Calculated properties

Formula  Symmetry  Theory  Result
ScTe<sub>5</sub>  Cm  r2SCAN+rVV10  elastic tensor component C<sub>44</sub> 10.2 GPa; elastic tensor component C<sub>55</sub> 12.2 GPa; elastic tensor component C<sub>66</sub> 21.9 GPa; elastic tensor component C<sub>15</sub> 4.2 GPa; elastic tensor component C<sub>25</sub> -0.5 GPa; elastic tensor component C<sub>35</sub> -0.7 GPa
GaTaVO<sub>6</sub>  P4<sub>2</sub>nm  HSE06 hybrid DFT  theoretical direct band gap 3.19 eV; theoretical band gap with SOC 3.17 eV